DFT results

Task: estimate the r2SCAN+U result for the zinc iron oxide Zn3FeO4 (space group Cmcm, orthorhombic).
Answer: maximum on-site magnetic moment 3.39 μ_B, magnetic polarization J 0.00 T and energy of the lowest non-ferromagnetic order relative to the ferromagnetic state -12 meV per magnetic atom

Q: What does r2SCAN+U give for the calcium nickel iron oxide CaNi14FeO16 (space group Cmmm, orthorhombic)?
A: The maximum on-site magnetic moment is 3.42 μ_B, the magnetic polarization J is 0.15 T and the energy of the lowest non-ferromagnetic order relative to the ferromagnetic state is -93 meV per magnetic atom.